Computed values

With PET-OMat-S (machine-learned potential), we obtain for C2 Tl2 V3 Y3 (P$\bar{4}$m2, No. 115) a cell volume V (10 atoms) of 189.2 Å³. With SevenNet-0 (machine-learned potential), we obtain for In2 O5 Pb3 Se1 (P4/mmm, No. 123) a volume of the conventional unit cell (Z = 1) of 199.9 Å³ and a volume per atom of 18.17 Å³. With SevenNet-0 (machine-learned potential), we obtain for Fe1 Si1 Y1 (P4/nmm, No. 129) a unit cell volume of 106.7 Å³ and a number of formula units Z of 2. Calculations on SiGeO4 (Cmmm) with rigid-ion Morse (force field) yield a cell volume V (12 atoms) of 106.4 Å³ and a volume per atom of 8.868 Å³. With PBE+U, we obtain for F11 Mn1 Na1 Sn2 (C2/m, No. 12) a volume of the conventional unit cell (30 atoms) of 447.9 Å³. Calculations on Al1 Na1 Se4 Sn1 (I$\bar{4}$, No. 82) with DFT-LDA yield a volume of the conventional unit cell of 382.5 Å³ and a number of formula units Z of 2. With r2SCAN meta-GGA, we obtain for TlHgBr3 (Pm-3m) a cell volume of 169.4 Å³ and a number of formula units Z of 1. Calculations on Au2 Lu1 (I4/mmm, No. 139) with r2SCAN meta-GGA yield a cell volume V (6 atoms) of 118.8 Å³. Calculations on Mo4 Nb1 P6 Ta1 (Cm, No. 8) with GGA-PBEsol yield a unit-cell volume of 349.9 Å³, a number of atoms in the cell of 24 and a volume per atom of 14.58 Å³. With MACE-MPA-0 (machine-learned potential), we obtain for Nb6Cr5Ni (Immm) a cell volume (Z = 2) of 358.4 Å³ and a volume per atom of 14.93 Å³. Calculations on Ga16 O32 Sn7 Tc1 (Cm, No. 8) with r2SCAN meta-GGA yield a unit cell volume of 1664 Å³ and a number of formula units Z of 2. With HSE06 hybrid DFT, we obtain for Cr1 Zr5 (Cmmm, No. 65) a unit cell volume (12 atoms) of 266.6 Å³.